Calculated properties

Calculations on Ag₄Cu₁₀NiPt in Pm with PBEsol yield a cell volume (16 atoms) of 207.6 Å³ and a volume per atom of 12.97 Å³.

Calculations on InAlBSb3 in Cc with PET-OMat-S (machine-learned potential) yield a cell volume (Z = 4) of 662.5 Å³.